r2SCAN gives La$_{3}$PtGe (space group Pnma) a conventional cell volume of 595.8 Å³ and a number of formula units Z of 4.

r²SCAN+D4 gives OH2SeCl4 (space group P1) a conventional cell volume (Z = 1) of 167.8 Å³.